Q: What does r²SCAN+rVV10 give for K₆MnSe₄ (potassium manganese selenide) (#186)?
A: The bulk/shear modulus ratio is 2.10, the P-wave velocity VP is 3.59 km/s, the transverse speed of sound is 1.94 km/s, the average speed of sound is 2.16 km/s, the Debye temperature is 202 K and the κL,min is 0.41 W/mK.

Q: What does r²SCAN give for intermetallic FeNi₂Ir (#123) (remark: metallic, and in good metals electrons carry most of the heat)?
A: The bulk/shear modulus ratio is 2.19, the P-wave velocity VP is 5.46 km/s, the transverse speed of sound is 2.91 km/s, the average speed of sound is 3.25 km/s, the Debye temperature is 423 K and the κL,min is 1.2 W/mK.

Q: What does r²SCAN give for Sr₃In₂Ge (strontium indium germanide) (#63) (remark: metallic, and in good metals electrons carry most of the heat)?
A: The bulk/shear modulus ratio is 1.43, the P-wave velocity VP is 3.71 km/s, the transverse speed of sound is 2.23 km/s, the average speed of sound is 2.47 km/s, the Debye temperature is 227 K and the κL,min is 0.44 W/mK.

Task: estimate the r²SCAN result for CrCo₂B₄ (chromium cobalt boride) (#71) (remark: metallic, and in good metals electrons carry most of the heat).
Answer: bulk/shear modulus ratio 1.59, P-wave velocity VP 9.04 km/s, transverse speed of sound 5.29 km/s, average speed of sound 5.86 km/s, Debye temperature 890 K and κL,min 2.8 W/mK